| formula | space group | functional | result |
|---|---|---|---|
| ordered Cd₀.₅Zn₀.₅S | Pmc2₁ | PBE | unit cell volume (8 atoms) 183.9 Å³ |
| CdZrO₃ | R3c | PBEsol | conventional cell volume (hexagonal axes, Z = 6) 387.1 Å³; volume per atom 12.90 Å³ |
| ZrNb₃C₂P₂ | P3m1 | PET-MAD-S 1.6 (machine-learned potential) | unit cell volume 113.0 Å³; number of atoms in the cell 8 |
| Ti₂SSe₃ | P3m1 | PBE+D3(BJ) | volume of the conventional unit cell 119.1 Å³; number of formula units Z 1 |